Calculated properties

| Crystal | Functional | Remark | Result |
|---|---|---|---|
| NbZn gate electrode on SiO2 | r2SCAN with HSE06 band edges | a learned potential made the glass; doubtful | hole barrier height 5.25 eV |
| BeSi3 gate electrode on HfO2 | r2SCAN with HSE06 band edges | a learned potential made the glass; doubtful | hole barrier height 4.283 eV |
| crystalline Ni3W on amorphous ZrO2 | r2SCAN with HSE06 band edges | a learned potential made the glass; doubtful | hole barrier height 3.654 eV |
| largely disordered Ta3Ca gate electrode on ZrO2, interfacial oxygen 2 nm⁻² | r2SCAN with HSE06 band edges | a learned potential made the glass; doubtful | hole barrier height 4.224 eV |
| Mo3Ir on amorphous Al2O3 | r2SCAN with HSE06 band edges | a learned potential made the glass; doubtful | hole barrier height 4.152 eV |
| crystalline Ta3Mo gate electrode on Al2O3 | r2SCAN with HSE06 band edges | a learned potential made the glass; doubtful | hole barrier height 4.297 eV |
| GaN with an Al2Sr2O5 overlayer | r2SCAN with hybrid band edges | a learned potential made the glass | valence band offset Ev(GaN) − Ev(Al2Sr2O5) 0.981 eV |
| GaN with a Ba0.8Si0.2O1.2 overlayer | r2SCAN with hybrid band edges | a learned potential made the glass | valence band offset Ev(GaN) − Ev(Ba0.8Si0.2O1.2) 0.276 eV |
| GaN with a Ca0.8Si0.2O1.2 overlayer | r2SCAN with hybrid band edges | a learned potential made the glass | valence band offset Ev(GaN) − Ev(Ca0.8Si0.2O1.2) 0.935 eV |
| V3Al gate electrode on SiO2 | r2SCAN with HSE06 band edges | a learned potential made the glass; doubtful | hole barrier height 5.28 eV |
| largely disordered MoSr gate electrode on HfO2, interfacial oxygen 7 nm⁻² | r2SCAN with HSE06 band edges | a learned potential made the glass; doubtful | hole barrier height 4.607 eV |
| amorphous Ti0.8La0.2O1.63N0.18 on 4H-SiC | r2SCAN with hybrid band edges | a learned potential made the glass | valence band offset Ev(4H-SiC) − Ev(Ti0.8La0.2O1.63N0.18) 1.35 eV |
| NbAs(001) (I41md)/ZrO2(001) (P42/nmc) contact | r2SCAN+rVV10 with HSE06 band edges | this method failed a lab check: a barrier's change between two metals on one substrate | hole barrier height 4.66 eV |
| crystalline W3MoN4 gate electrode on HfO2, interfacial oxygen 4.5 nm⁻² | r2SCAN with HSE06 band edges | a learned potential made the glass; doubtful | hole barrier height 3.276 eV |
| crystalline Ti3ZrN4 gate electrode on HfO2 | r2SCAN with HSE06 band edges | a learned potential made the glass; doubtful | hole barrier height 4.502 eV |
| 4H-SiC with a Sr0.6Ti0.4O1.02N0.25 overlayer | r2SCAN with hybrid band edges | a learned potential made the glass | valence band offset Ev(4H-SiC) − Ev(Sr0.6Ti0.4O1.02N0.25) 1.355 eV |